[r2SCAN+U] trigonal NaCoAsCl6 (P312): conduction-band density-of-states effective mass = 15 m₀, effective density of states for electrons at T = 300 K = 1.5e+21 per cm³, spacing of the two lowest conduction bands in the spin channel of the CBM = 0.58 eV, m_h = 5.2 m₀, m_dh* = 5.9 m₀, effective density of states for holes at T = 300 K = 3.6e+20 per cm³
[r2SCAN+rVV10] rhombohedral Li4RaBi2 (R-3m): conduction-band density-of-states effective mass = 0.94 m₀, effective density of states for electrons at T = 300 K = 2.3e+19 per cm³, splitting between the lowest and second-lowest conduction bands = 0.90 eV, m_h = 0.47 m₀, m_dh* = 1.0 m₀, effective density of states for holes at T = 300 K = 2.5e+19 per cm³
[r2SCAN+rVV10] trigonal Cs3Bi2Br9 (P-3m1): conduction-band density-of-states effective mass = 0.43 m₀, effective density of states for electrons at T = 300 K = 7e+18 per cm³, splitting between the lowest and second-lowest conduction bands = 0.46 eV, m_h = 1.3 m₀, m_dh* = 3.3 m₀, effective density of states for holes at T = 300 K = 1.5e+20 per cm³
[DFT-r2SCAN] monoclinic Hg2Ta2F11 (C2/c): conduction-band density-of-states effective mass = 4.2 m₀, effective density of states for electrons at T = 300 K = 2.2e+20 per cm³, splitting between the lowest and second-lowest conduction bands = 0.93 eV, m_h = 0.29 m₀, m_dh* = 3.7 m₀, effective density of states for holes at T = 300 K = 1.8e+20 per cm³
[r2SCAN+rVV10] monoclinic Rb3NdTb2S6 (C2/m): conduction-band density-of-states effective mass = 1.3 m₀, effective density of states for electrons at T = 300 K = 3.9e+19 per cm³, splitting between the lowest and second-lowest conduction bands = 0.39 eV, m_h = 0.89 m₀, m_dh* = 1.8 m₀, effective density of states for holes at T = 300 K = 5.9e+19 per cm³
[r2SCAN+rVV10] orthorhombic K4BiF (Cmcm): conduction-band density-of-states effective mass = 0.16 m₀, effective density of states for electrons at T = 300 K = 1.6e+18 per cm³, splitting between the lowest and second-lowest conduction bands = 0.95 eV, m_h = 1.2 m₀, m_dh* = 2.0 m₀, effective density of states for holes at T = 300 K = 7.2e+19 per cm³
[r2SCAN+rVV10] tetragonal Rb4CrS4 (P42/nmc): conduction-band density-of-states effective mass = 4.4 m₀, effective density of states for electrons at T = 300 K = 2.3e+20 per cm³, spacing of the two lowest conduction bands in the spin channel of the CBM = 0.00 eV, E_CBM(opposite spin) − E_CBM = 0.82 eV, m_h = 4.3 m₀, m_dh* = 2.3 m₀
[DFT-r2SCAN] GdMg2MnH8 (P-3m1): conduction-band density-of-states effective mass = 0.64 m₀, effective density of states for electrons at T = 300 K = 1.3e+19 per cm³, spacing of the two lowest conduction bands in the spin channel of the CBM = 0.00 eV, E_CBM(opposite spin) − E_CBM = 0.55 eV, m_h = 2.4 m₀, m_dh* = 5.4 m₀
[DFT-r2SCAN] tetragonal K2NaDyF6 (I4/m): conduction-band density-of-states effective mass = 0.56 m₀, effective density of states for electrons at T = 300 K = 1e+19 per cm³, splitting between the lowest and second-lowest conduction bands = 1.82 eV
[r2SCAN+rVV10] C3H7FeN2O2S (P-1): conduction-band density-of-states effective mass = 22 m₀, effective density of states for electrons at T = 300 K = 2.5e+21 per cm³, spacing of the two lowest conduction bands in the spin channel of the CBM = 0.30 eV, m_h = 4.8 m₀, m_dh* = 6.9 m₀, effective density of states for holes at T = 300 K = 4.5e+20 per cm³
[r2SCAN+rVV10] CsSrCdBr5 (C2/c): conduction-band density-of-states effective mass = 0.45 m₀, effective density of states for electrons at T = 300 K = 7.5e+18 per cm³, splitting between the lowest and second-lowest conduction bands = 0.72 eV, m_h = 4.4 m₀, m_dh* = 3.7 m₀, effective density of states for holes at T = 300 K = 1.8e+20 per cm³
[r2SCAN+U] orthorhombic FeZrF6 (Immm): conduction-band density-of-states effective mass = 9.6 m₀, effective density of states for electrons at T = 300 K = 7.4e+20 per cm³, spacing of the two lowest conduction bands in the spin channel of the CBM = 0.02 eV, m_h = 28 m₀, m_dh* = 16 m₀, effective density of states for holes at T = 300 K = 1.7e+21 per cm³
[DFT-r2SCAN] monoclinic SrMgUO5 (C2/c): conduction-band density-of-states effective mass = 38 m₀, effective density of states for electrons at T = 300 K = 5.8e+21 per cm³, splitting between the lowest and second-lowest conduction bands = 0.00 eV, m_h = 2.2 m₀, m_dh* = 2.8 m₀, effective density of states for holes at T = 300 K = 1.2e+20 per cm³
[DFT-r2SCAN] monoclinic K2Na2Eu4Ta2O13 (C2/c): conduction-band density-of-states effective mass = 14 m₀, effective density of states for electrons at T = 300 K = 1.3e+21 per cm³, spacing of the two lowest conduction bands in the spin channel of the CBM = 0.00 eV, E_CBM(opposite spin) − E_CBM = 3.49 eV, m_h = 35 m₀, m_dh* = 10 m₀
[r2SCAN+rVV10] trigonal Ce2NiSiI2 (P3m1): conduction-band density-of-states effective mass = 12 m₀, effective density of states for electrons at T = 300 K = 1.1e+21 per cm³, spacing of the two lowest conduction bands in the spin channel of the CBM = 0.18 eV, E_CBM(opposite spin) − E_CBM = 0.25 eV, m_h = 1.3 m₀, m_dh* = 2.0 m₀
[r2SCAN+rVV10] CdMnIn4S8 (P-4): conduction-band density-of-states effective mass = 0.25 m₀, effective density of states for electrons at T = 300 K = 3.1e+18 per cm³, spacing of the two lowest conduction bands in the spin channel of the CBM = 0.81 eV, m_h = 4.2 m₀, m_dh* = 6.0 m₀, effective density of states for holes at T = 300 K = 3.7e+20 per cm³